| Crystal | Theory | Remark | Result |
|---|---|---|---|
| Ba₃V₂O₈ (0001) (R-3m) with a Ti₂AlN (0001) (P6₃/mmc) overlayer | r2SCAN+rVV10 | this method failed a lab check: work of separation | ideal work of separation 1.30 J/m^2 |
| Zn₂SnO₄ (101) (Imma) [spinel (111)] with a SrMg₂N₂ (0001) (P-3m1) overlayer | r2SCAN+rVV10 | - | ideal work of separation 2.06 J/m^2; closest atomic contact across the interface 1.84 angstrom; interface dipole barrier 0.24 eV |